Simulation summary

When Zr10In3Sb3 [P-62m, No. 189] is calculated with r²SCAN, the absolute value of the nuclear quadrupole coupling constant of antimony is 127 MHz and the Sb NQR frequency ν_NQR (highest line) is 33.9 MHz.
We ran r2SCAN+rVV10 on C5H5NO4S [P2_12_12_1, No. 19] and found that its absolute value of the nuclear quadrupole coupling constant of sulfur is 3.05 MHz and its S NQR frequency ν_NQR (highest line) is 1.55 MHz.
When LiMg2ScSe4 [P2/m, No. 10] is calculated with r²SCAN, the absolute value of the nuclear quadrupole coupling constant of scandium is 8.21 MHz and the Sc NQR frequency ν_NQR (highest line) is 1.76 MHz.
When SrCu2Ga3 [Cmcm, No. 63] is calculated with r²SCAN, the absolute value of the nuclear quadrupole coupling constant of copper is 9.75 MHz and the Cu NQR frequency ν_NQR (highest line) is 5.24 MHz.
We ran r²SCAN on YRh2B2C [I4/mmm, No. 139] and found that its absolute value of the nuclear quadrupole coupling constant of boron is 1.44 MHz, its B NQR frequency ν_NQR (highest line) is 0.722 MHz, its C-site V_zz is -2.78 ×10²¹ V/m² and its C quadrupolar asymmetry parameter η_Q is 0.00.
When NbNiGe [I4/mmm] is calculated with r²SCAN, the absolute value of the nuclear quadrupole coupling constant of nickel is 10.6 MHz, the Ni NQR frequency ν_NQR (highest line) is 5.52 MHz, the Ge-site V_zz is 1.35 ×10²¹ V/m², the Ge quadrupolar asymmetry parameter η_Q is 0.00, the absolute value of the nuclear quadrupole coupling constant of germanium is 6.38 MHz and the Ge NQR frequency ν_NQR (highest line) is 1.06 MHz.
When Tl4La3InS8 [R-3m] is calculated with r2SCAN+rVV10, the absolute value of the nuclear quadrupole coupling constant of indium is 4.48 MHz and the In NQR frequency ν_NQR (highest line) is 0.747 MHz.
When MnPd5Sb [P4/mmm] is calculated with r²SCAN, the absolute value of the nuclear quadrupole coupling constant of antimony is 55.7 MHz and the Sb NQR frequency ν_NQR (highest line) is 16.7 MHz.
When Ta2IrB2 [Immm, No. 71] is calculated with r²SCAN, the absolute value of the nuclear quadrupole coupling constant of boron is 0.336 MHz and the B NQR frequency ν_NQR (highest line) is 0.170 MHz.
We ran r2SCAN+rVV10 on CrTi2Se6 [C2/m, No. 12] and found that its absolute value of the nuclear quadrupole coupling constant of titanium is 15.7 MHz and its Ti NQR frequency ν_NQR (highest line) is 3.36 MHz.
We ran r2SCAN+rVV10 on Ba2BN2Br [R-3m, No. 166] and found that its absolute value of the nuclear quadrupole coupling constant of boron is 3.38 MHz, its B NQR frequency ν_NQR (highest line) is 1.69 MHz, its N-site V_zz is -0.75 ×10²¹ V/m², its N quadrupolar asymmetry parameter η_Q is 0.00, its absolute value of the nuclear quadrupole coupling constant of nitrogen is 0.369 MHz and its N NQR frequency ν_NQR (highest line) is 0.276 MHz.
We ran r2SCAN+U on CaGa2VO6 [C2/c, No. 15] and found that its absolute value of the nuclear quadrupole coupling constant of gallium is 11.4 MHz, its Ga NQR frequency ν_NQR (highest line) is 5.84 MHz, its V-site V_zz is 3.85 ×10²¹ V/m², its V quadrupolar asymmetry parameter η_Q is 0.18, its absolute value of the nuclear quadrupole coupling constant of vanadium is 4.84 MHz and its V NQR frequency ν_NQR (highest line) is 1.03 MHz.
We ran r2SCAN+rVV10 on PtC10N2H10Cl2 [P-1, No. 2] and found that its absolute value of the nuclear quadrupole coupling constant of chlorine is 41.0 MHz and its Cl NQR frequency ν_NQR (highest line) is 20.5 MHz.
When Cs2Ca2NpO6 [C2/m, No. 12] is calculated with r2SCAN+U, the absolute value of the nuclear quadrupole coupling constant of calcium is 3.44 MHz and the Ca NQR frequency ν_NQR (highest line) is 0.736 MHz.
We ran r²SCAN on SrCa4Mg2 [Cmmm, No. 65] and found that its absolute value of the nuclear quadrupole coupling constant of magnesium is 5.60 MHz and its Mg NQR frequency ν_NQR (highest line) is 1.67 MHz.
We ran r2SCAN+rVV10 on MgIn12Bi6 [R-3m, No. 166] and found that its absolute value of the nuclear quadrupole coupling constant of bismuth is 378 MHz and its Bi NQR frequency ν_NQR (highest line) is 62.4 MHz.
We ran r²SCAN on TiAuZn [P-6m2, No. 187] and found that its absolute value of the nuclear quadrupole coupling constant of zinc is 25.6 MHz and its Zn NQR frequency ν_NQR (highest line) is 7.67 MHz.
We ran r²SCAN on RbGaMo2O8 [P-3m1, No. 164] and found that its absolute value of the nuclear quadrupole coupling constant of gallium is 1.71 MHz, its Ga NQR frequency ν_NQR (highest line) is 0.856 MHz, its Mo-site V_zz is 2.38 ×10²¹ V/m², its Mo quadrupolar asymmetry parameter η_Q is 0.00, its absolute value of the nuclear quadrupole coupling constant of molybdenum is 1.27 MHz and its Mo NQR frequency ν_NQR (highest line) is 0.380 MHz.
When C16H20INO2 [P-1, No. 2] is calculated with r2SCAN+rVV10, the absolute value of the nuclear quadrupole coupling constant of iodine is 115 MHz and the I NQR frequency ν_NQR (highest line) is 32.4 MHz.